Simulation summary

Crystal; Symmetry; Functional; Result
trigonal Cu6Te2SSe3; No. 156; PBE+D3(BJ); unit cell volume (Z = 1) 246.8 Å³
cubic ScAgCuGa; No. 216; BEEF-vdW; "unit cell volume 269.6 Å³; number of formula units Z 4"
tetragonal Fe2Ni9Si; No. 123; HSE06 hybrid DFT; volume of the conventional unit cell (Z = 1) 132.7 Å³
orthorhombic Ba2Mn3GaAs4; No. 21; r2SCAN meta-GGA; cell volume V (Z = 2) 469.2 Å³
ThGe; Fm-3m; r2SCANh; unit cell volume (Z = 4) 225.7 Å³
monoclinic ZnB3O4(OH)3; No. 14; r2SCAN meta-GGA; conventional cell volume (Z = 4) 490.0 Å³
orthorhombic LiBiMgO4; No. 74; r2SCAN meta-GGA; unit cell volume (Z = 4) 342.2 Å³
tetragonal Sr2NaAuO4; No. 123; DFT (PBEsol); "cell volume 116.4 Å³; number of formula units Z 1"
cubic ThS; No. 225; r2SCAN0; unit cell volume (Z = 4) 185.4 Å³
hexagonal CaAuCd; No. 189; r2SCAN meta-GGA; "cell volume (Z = 3) 212.6 Å³; volume per atom 23.62 Å³"
orthorhombic Ta3CN2; No. 38; DFT (PBEsol); "unit-cell volume 137.5 Å³; number of atoms in the cell 12"
trigonal Cd8S4Te3Se; No. 156; DFT (PBE); "cell volume 482.8 Å³; number of formula units Z 1; volume per atom 30.18 Å³"
AlB2-type NbB2; -; SevenNet-l3i5 (machine-learned potential); unit cell volume (3 atoms) 28.15 Å³
chalcopyrite MgSiN2; No. 122; revPBE+D3; "cell volume V 171.5 Å³; number of formula units Z 4; volume per atom 10.72 Å³"
triclinic Ag5Al4; No. 2; PET-MAD-S 1.6 (machine-learned potential); "unit cell volume 148.9 Å³; number of formula units Z 1; volume per atom 16.54 Å³"
orthorhombic IrPdSi2; No. 26; DFT (PBEsol); "cell volume 114.8 Å³; number of atoms in the cell 8"